Simulation summary

SbS24I3 in R3m
functional: r²SCAN+rVV10
unit cell volume (hexagonal axes, 84 atoms): 2313 Å³

BeZnBr4 in I-4
functional: r2SCAN
unit cell volume (Z = 2): 335.5 Å³

antifluorite sodium telluride
functional: PET-OMATPES (a learned potential that was trained on r²SCAN), at its own relaxed structure and not DFT's
unit cell volume (12 atoms): 383.6 Å³
volume per atom: 31.97 Å³

Zr16Bi15YO56 in R-3m
functional: r2SCAN
unit cell volume (hexagonal axes, Z = 3): 3751 Å³

Al8Mg3Sr3 in Immm
functional: r2SCAN
unit cell volume (Z = 2): 658.8 Å³

B4AsP3 in P-43m
functional: r2SCAN
unit cell volume: 97.20 Å³
number of atoms in the cell: 8
volume per atom: 12.15 Å³

Hg4ScY3 in Im-3m
functional: LDA
unit cell volume: 368.6 Å³
number of atoms in the cell: 16

Ti3As4 in I-43d
functional: PET-OMat-S (machine-learned potential)
unit cell volume (Z = 4): 480.4 Å³

Ru2MoTi3 in P4/mmm
functional: PBEsol
unit cell volume: 87.11 Å³
number of atoms in the cell: 6

IrCuZn6 in Pmm2
functional: HISS
unit cell volume: 109.6 Å³
number of formula units Z: 1
volume per atom: 13.71 Å³

CaZnSn in P63/mmc
functional: SevenNet-0 (machine-learned potential)
unit cell volume (6 atoms): 150.2 Å³

LaIr2Si2N in I4/mmm
functional: r2SCAN
unit cell volume: 192.0 Å³
number of atoms in the cell: 12

Ir3NaB in P6/mmm
functional: PBEsol
unit cell volume: 139.7 Å³
number of formula units Z: 2

CoTiH4 in Cmcm
functional: r2SCAN
unit cell volume: 155.3 Å³
number of formula units Z: 4
volume per atom: 6.470 Å³

VTiCa2O6 in P4/mmm
functional: LDA
unit cell volume: 107.0 Å³
number of formula units Z: 1

Al2NAs in Pmma
functional: HSE06+D3
unit cell volume: 121.0 Å³
number of formula units Z: 2

InAuHf in F-43m
functional: PET-MAD-S 1.6 (machine-learned potential)
unit cell volume: 265.0 Å³
number of formula units Z: 4

Sn3MgCs2Ge in R3m
functional: r2SCAN
unit cell volume (hexagonal axes): 823.0 Å³
number of atoms in the cell: 21

Zr2PtPdGe2 in P-6m2
functional: PBEsol
unit cell volume: 101.1 Å³
number of atoms in the cell: 6
volume per atom: 16.85 Å³

ilmenite NaBiO3 in R-3
functional: SCAN
unit cell volume (hexagonal axes): 425.4 Å³
number of atoms in the cell: 30

hexagonal antiperovskite Ba3NBi
functional: PET-OMat-S+D3(BJ) (machine-learned potential)
unit cell volume (Z = 2): 341.1 Å³

V3BiPb3O12 in Cc
functional: PBE
unit cell volume (Z = 4): 1325 Å³

4H-silicon carbide
functional: SevenNet-0+D3(BJ) (machine-learned potential)
unit cell volume (Z = 4): 82.17 Å³
volume per atom: 10.27 Å³

GaCu2Ti in Fm-3m
functional: PBEsol
unit cell volume: 209.2 Å³
number of atoms in the cell: 16